MACE-MPA-0 (machine-learned potential) predicts that CaPbTi2O6 in No. 123 has a cell volume (10 atoms) of 121.3 Å³.

PBEsol gives BaTiSb2 in No. 63 a cell volume of 478.7 Å³ and a number of formula units Z of 4.

r2SCAN+D3(BJ) gives AuC6F5 in No. 63 a cell volume (48 atoms) of 612.2 Å³.

r²SCAN gives GaSbO4 in F-43m a cell volume (Z = 4) of 594.4 Å³.

r²SCAN predicts that Ta4W3 in No. 166 has a cell volume (hexagonal axes, Z = 3) of 355.3 Å³.

HSE06 gives Mg2AgAu3Cu10 in Cm (remark: doubtful: this method may have relaxed the cell to another structure than the given one) a cell volume (32 atoms) of 463.1 Å³ and a volume per atom of 14.47 Å³.

PBEsol gives Mg3CdS4 in No. 215 a cell volume of 184.4 Å³ and a number of formula units Z of 1.

r²SCAN gives Hf2ZrNiPd3As4 in No. 6 a cell volume of 193.6 Å³ and a number of formula units Z of 1.

PBEsol gives NaAg3ZrSe4 in P-43m a cell volume (Z = 1) of 241.5 Å³.

r²SCAN predicts that Ag2ZnAsSe4 in No. 82 has a cell volume (Z = 2) of 409.5 Å³.

r²SCAN predicts that MoSBr in F-43m has a cell volume (48 atoms) of 1007 Å³.

r²SCAN predicts that Ba4Nb2WO12 in No. 160 has a cell volume (hexagonal axes, Z = 3) of 815.7 Å³ and a volume per atom of 14.31 Å³.

rev-vdW-DF2 gives eta-Hf3N2 a cell volume (hexagonal axes) of 206.8 Å³ and a number of atoms in the cell of 15.

r²SCAN predicts that MgOsF6 in No. 148 has a cell volume (hexagonal axes, 24 atoms) of 305.8 Å³.

r2SCAN+rVV10 predicts that Ti4Sb2Se3S8 in No. 2 has a cell volume of 812.6 Å³ and a number of formula units Z of 2.

HSE06 predicts that Sc3Pb7 in Cmmm has a cell volume (Z = 2) of 528.4 Å³.